Calculated properties

Crystal; Space group; System; experiment; Theory; Remark; Result
SnIn₂ZnO₆; R3; -; -; DFT-r2SCAN; -; "thermal pressure at 300 K (a) 3.7 MPa/K; thermal pressure at 300 K (b) 3.7 MPa/K; thermal pressure at 300 K (c) 3.4 MPa/K"
CuCo₂₀Ca₂B₆; Fm3̄m; -; -; DFT-r2SCAN; -; volume 10 Å³ per atom
Hf3Zr3In; P63/m; -; -; r2SCAN+rVV10; -; density of states within about 0.4 eV of the Fermi level 0.927 states/eV per atom
W2IrRu; P4/mmm; -; -; BEEF-vdW; -; "density of states within about 0.2 eV of the Fermi level 0.779 states/eV per atom; mean Fermi velocity 5.447 10⁵ m/s; Drude plasma energy (mean over directions) 7.380 eV; Drude plasma energy (in the basal plane) 7.991 eV; Drude plasma energy (along c) 5.973 eV; resistivity times mean free path, ρλ (mean over directions) 6.163 10⁻¹⁶ Ω m²"
InCu₆; R3̄; -; -; DFT-r2SCAN; -; "shear modulus 28.1 GPa; Young's modulus 78.8 GPa; Poisson ratio 0.40; density 9.08 g/cm³; hydrostatic bulk modulus 135 GPa; universal anisotropy index 32"
Nb₃MgBi₆O₁₈; P1; (001) surface plane, outermost layer O, subsurface O and Nb₂O; -; DFT-r2SCAN; -; work function 6.6 eV
Zn₂Cu₄Mg; I4/mmm; -; -; DFT-r2SCAN; -; "width of hyperbolic range 0.00 eV; mean interband ε2 from 800 to 2500 nm 45"
Tb3Fe5O12; Ia-3d; -; density 6.55 g/cm³ (garnet, X-ray density); r2SCAN+U; 4f levels left out; "energy above hull 0.0 meV/atom; density 6.58 g/cm³; net moment without 4f moments 5 μB per formula unit"
SnTi₂Hf₂S₁₀; -; Te on the S site (next to 1 Sn and 2 Ti) in a sheet, substitution level 1/30; -; DFT-PBEsol; -; electron affinity 5.6 eV
C₉H₁₄O₄S; P1̄; -; -; r2SCAN+rVV10; -; "electron mass (at 3° from the normal to the ac plane) 5.3 m_e; electron mass (at 3° from a) 20 m_e"
Fm3̄m Ca(111)/R3̄m RbSmS₂(101̄4) Schottky contact; -; -; -; r2SCAN+rVV10 with HSE06 band edges; "this method failed a lab check: a barrier's change between two metals on one substrate; 4f levels left out"; "electron barrier 0.259 eV; hole barrier 2.83 eV"
Fm3̄m NbN(100)/P4₂/ncm AuBr(001) stack; -; -; -; r2SCAN+rVV10; this method failed a lab check: work of separation; work of separation 0.71 J/m²
Li2IrIn; F-43m; -; -; DFT-r2SCAN; -; highest phonon energy 51 meV
Cr₃YBa₂O₈; P4/mmm; -; -; r2SCAN+U; -; "nearest neighbours (Cr–O) 1.87 Å; nearest neighbours (Y–O) 2.41 Å; nearest neighbours (Ba–O) 2.72 Å"
In₅CuS₈; P4̄2m; -; -; DFT-r2SCAN; -; "electrons per atom (filled shells, Cu 3d) 9.7; band centre from the valence band top (filled shells, Cu 3d) -1.09 eV; electrons per atom (filled shells, In 5s) 1.0; band centre from the valence band top (filled shells, In 5s) -6.95 eV; electrons per atom (filled shells, In 5p) 1.5; electrons per atom (filled shells, S 3p) 4.7"
CaPtAgGe2; I-4m2; -; -; SevenNet-0 (machine-learned potential); -; lowest optical phonon at the zone centre (negative if imaginary) -31.86 cm⁻¹
Al₄AgNaK₂S₈; P2₁/c; (001) surface plane; -; r2SCAN+rVV10; -; surface energy 0.6 J/m²
ZnTi₂N; P3̄m1; -; -; revTPSS; -; energy of formation -1.1 eV per atom
Ag2In2TeSe3; C2; (110) surface, ending in Se over In, from the bulk band edges; -; DFT-HSE06; -; surface ionization energy 5.9 eV
PS₅Cl; P1; -; -; r2SCAN+rVV10; -; "hole mass (at 12° from c) 1.1 m_e; hole mass (at 22° from [111]) 2.9 m_e; hole mass (at 11° from [1−10]) 9.2 m_e"
InAs₀.₀₆₂₅P₀.₉₃₇₅/In₀.₈₇₅Ga₀.₁₂₅As₀.₉₃₇₅P₀.₀₆₂₅ heterojunction on a (110) InP substrate; -; -; -; HSE06 + spin-orbit coupling; -; "electron barrier from the first layer into the second -0.342 eV; hole barrier from the first layer into the second -0.511 eV; calculated first layer's gap 1.313 eV; calculated second layer's gap 0.460 eV"
amorphous silicon magnesium oxynitride (Si₀.₈₈Mg₀.₁₂O₀.₆₆₄N₀.₈₁₁); -; -; -; DFT-r2SCAN; a learned potential made the glass; static dielectric constant 7.08
calcium orthovanadate (Ca₃V₂O₈); C2/m; under uniaxial strain of -1.5% in the [010] direction; unstrained Ca3V2O8 (R3c): optical gap 3.5 eV (fundamental absorption boundary, optical absorption); evGW@r2SCAN; -; calculated band gap 7.0 eV
Ga₄HgSb₄Te; R3m; Ga antisite on the Hg site; -; r2SCAN+rVV10 with HSE06 band edges; -; "transition level above valence band (+1/0) 0.57 eV; transition level below conduction band (+1/0) 0.00 eV"